hafnium zirconium nitride (HfZr3N) [No. 31] by r2SCAN → Fermi-level DOS including spin-orbit effects 0.60 per eV per atom, cohesive energy E_c including the spin-orbit interaction 6.34 eV per atom
intermetallic Nb14PdPt [No. 65] by r2SCAN → Fermi-level DOS including spin-orbit effects 0.91 per eV per atom
cesium neptunium ruthenium sulfide (CsNpRuS3) [No. 11] by r2SCAN+rVV10 → Fermi-level DOS including spin-orbit effects 0.20 per eV per atom
intermetallic Sr4IrAu [No. 123] by r2SCAN → Fermi-level DOS including spin-orbit effects 0.04 per eV per atom
intermetallic ZrAgSn [No. 62] by r2SCAN → Fermi-level DOS including spin-orbit effects 0.38 per eV per atom
strontium palladium gold arsenide (SrPdAuAs2) [No. 129] by r2SCAN → Fermi-level DOS including spin-orbit effects 0.27 per eV per atom
intermetallic LaMg2Bi3 [No. 26] by r2SCAN+rVV10 → Fermi-level DOS including spin-orbit effects 0.13 per eV per atom
strontium palladium antimonide (SrPdSb) [No. 109] by r2SCAN+rVV10 → Fermi-level DOS including spin-orbit effects 0.38 per eV per atom
palladium telluride (Pd2Te3) [No. 164] by r2SCAN+rVV10 → Fermi-level DOS including spin-orbit effects 0.53 per eV per atom
half-Heusler MnPtSb by r2SCAN → Fermi-level DOS including spin-orbit effects 0.30 per eV per atom
intermetallic PtAgAuZn [No. 99] by r2SCAN → Fermi-level DOS including spin-orbit effects 0.26 per eV per atom
gadolinium ruthenium iridium silicide (GdRuIrSi2) [No. 119] by r2SCAN → Fermi-level DOS including spin-orbit effects 0.32 per eV per atom
strontium palladium antimonide (Sr2Pd2Sb3) [No. 63] by r2SCAN+rVV10 → Fermi-level DOS including spin-orbit effects 0.32 per eV per atom
intermetallic Ba2PtZn3Sn4 [No. 115] by r2SCAN → Fermi-level DOS including spin-orbit effects 0.41 per eV per atom
intermetallic Hf2Co3CuAl2 [No. 156] by r2SCAN → Fermi-level DOS including spin-orbit effects 0.53 per eV per atom, cohesive energy E_c including the spin-orbit interaction 5.01 eV per atom
intermetallic PdSn5 [No. 140] by r2SCAN → Fermi-level DOS including spin-orbit effects 0.47 per eV per atom